formula  space group  theory  result
HfGeSi2O8  Pm  DFT-PBE  cell volume V 115.1 Å³; number of formula units Z 1
ScW2  Fd-3m  DFT (r2SCAN)  cell volume V 441.4 Å³; number of atoms in the cell 24
K2Li4AsSb  Pmm2  BLYP  cell volume 216.5 Å³; number of formula units Z 1
Au3Li  P4/mmm  HISS  conventional cell volume 65.74 Å³; number of atoms in the cell 4
FeCoNi2  Pmm2  optB86b-vdW  unit cell volume (Z = 1) 43.20 Å³; volume per atom 10.80 Å³
Ca2Mg2Ag3AuZn2  C2  DFT (r2SCAN)  volume of the conventional unit cell (20 atoms) 426.1 Å³
Zn2SnO4  Pbam  RPBE  unit cell volume (14 atoms) 175.5 Å³
SnGeC  P3m1  rVV10  unit cell volume 246.3 Å³; number of formula units Z 4; volume per atom 20.53 Å³
HgTe  P6422  Stillinger-Weber (force field)  volume of the conventional unit cell (6 atoms) 188.0 Å³
Cd2Zn2Sn3GeO12  R3  DFT-PBEsol  conventional cell volume (hexagonal axes) 708.2 Å³; number of formula units Z 3
CdSc2S4 thiospinel  -  r²SCAN+rVV10  volume of the conventional unit cell (56 atoms) 1238 Å³
Cs2PbGe  C2  r²SCAN+rVV10  volume of the conventional unit cell (Z = 8) 1408 Å³; volume per atom 43.99 Å³
ZrRuN  Pmn21  DFT-PBE  conventional cell volume (Z = 2) 81.12 Å³; volume per atom 13.52 Å³
Cd3SeTe2  P3m1  PET-OMat-S+D3(BJ) (machine-learned potential)  cell volume V 391.6 Å³; number of formula units Z 2; volume per atom 32.63 Å³
CdGeO3 ilmenite  R-3  rev-vdW-DF2  unit-cell volume (hexagonal axes, 30 atoms) 346.5 Å³
Rb2Cu2TiS4  P42/mcm  DFT (r2SCAN)  volume of the unit cell 415.6 Å³; number of formula units Z 2; volume per atom 23.09 Å³